Simulation summary

Compound  Symmetry  Case  Functional  Remark  Surface formation energy [J/m^2]  measured
ScHfB₄(112̄8) surface  P6/mmm, No. 191  -  DFT (r2SCAN)  -  3.0  -
SrBe13  Fm-3c  (110) surface, ending in Be over 2 Be  DFT (r2SCAN)  -  2.1  -
ScHf₃S₆(131) surface  C2/m, No. 12  -  r2SCAN+rVV10  -  0.8  -
K₂Sn₃Te₅(100) surface  C2/m, No. 12  film 6.8 angstroms in thickness  DFT (r2SCAN)  -  0.2  -
W₃Ru₃C(311) surface  Fd3̄m, No. 227  -  DFT (r2SCAN)  -  2.7  -
NbMo₇(001) surface  P4/mmm, No. 123  terminated by a half-occupied layer of NbMo over 2 Mo  DFT (r2SCAN)  -  3.5  -
LiTa₃N₄(201) surface  Pmma, No. 51  -  DFT (r2SCAN)  -  2.1  -
Sr₂CaSn₅(110) surface  Cmcm, No. 63  terminated by Sn over Sn and 2 Sr  DFT (r2SCAN)  -  0.5  -
CaMnRuGe₂(100) surface  I4̄m2, No. 119  film 4.0 angstroms in thickness  DFT (PBEsol)  -  1.5  -
columbite-type cadmium metavanadate(010) surface  -  -  DFT (r2SCAN)  -  0.5  -
AgBiO₂(011̄2) surface  R3̄m, No. 166  -  r2SCAN+rVV10  -  0.1  -
double perovskite LiSm₂OsO₆(001) surface  -  terminated by a half-occupied layer of Sm₂O₂ over 2 O, LiOs, 2 O, Sm₂O₂ and 2 O  DFT (r2SCAN)  -  1.8  -
W₃NiB₃(010) surface  Cmcm, No. 63  nonmagnetic calculation  DFT (r2SCAN)  -  3.5  -
Ba4GaO  Cmcm  (001) surface  DFT (r2SCAN)  -  0.2  -
Mg16Ti7SiO32  C2  (110) surface  DFT (r2SCAN)  may be polar  1.8  -
Zn6GaAlSb4Te5  P21  (011) surface  r2SCAN+rVV10  may be polar  0.5  -
Ni₂AuCuSn₄(101̄0) surface  P3̄m1, No. 164  film 7.0 angstroms in thickness  MACE-MPA-0 (machine-learned potential)  -  0.7  -
monocalcium aluminate (CaAl₂O₄)  P2₁/m, No. 11  (010) face, terminated by CaAl₂O₄ over CaAl₂O₄  DFT (r2SCAN)  -  1.1  -
Y2OS2  P21/c  (011) surface  DFT (r2SCAN)  -  0.8  -
ThPtSb3  Pbcm  (110) surface  DFT (r2SCAN)  -  0.7  -
LiSrZnF₆(112̄0) surface  P312, No. 149  film 10.3 angstroms in thickness  r2SCAN+D4+SOC  doubtful: it includes the strain energy of another functional's geometry  0.5  -
AlSb2Te  P4/mmm  (001) surface  r2SCAN+rVV10  -  0.4  -
Li₂La₂Ti₃O₁₀(001) surface  I4/mmm, No. 139  terminated by a half-occupied layer of Li over O  DFT (r2SCAN)  -  0.9  -
HgGa4Sb4Te  R3m  (0001) surface  r2SCAN+rVV10  may be polar  0.5  -
LaPdPb  P-62m  (10-10) surface, 20.1 Å film  vdW-DF3-opt2  doubtful: it includes the strain energy of another functional's geometry  1.1  -
HfTi₂N₃(103) surface  Immm, No. 71  -  DFT (r2SCAN)  -  1.5  -
zinc-blende GaP  F-43m  (110) surface, ending in GaP over GaP  DFT (r2SCAN)  -  0.9  surface energy 1.9 J/m² (zinc-blende, (110) face)
NiCu₄Al₅(101) surface  P4/mmm, No. 123  film 11.6 angstroms in thickness  PET-OMat-S (machine-learned potential)  -  1.4  -
CrB-type manganese monoboride(010) surface  -  -  DFT (r2SCAN)  -  2.3  -
In₂Al₂PAs₃(112̄0) surface  P3m1, No. 156  film 10.3 angstroms in thickness  DFT (PBEsol)  -  0.5  -
W₅N₆(112̄4) surface  P6₃/mcm, No. 193  -  DFT (r2SCAN)  -  2.8  -
TiNbRu₂(331) surface  Fm3̄m, No. 225  -  r2SCAN+rVV10  -  2.7  -